Simulation summary

| formula | space group | case | functional | result |
|---|---|---|---|---|
| orthorhombic CaPd$_2$Sb | Pnma | point defect La$_{Ca}$, site fraction 1/8 | OFR2 | density of states N(E) averaged over approximately E$_F$ ± 0.4 eV 0.331 states/eV per atom |
| monoclinic Ir$_2$Zn$_3$Ga | C2/c | - | DFT (r2SCAN) | volume 16.3 A^3/atom |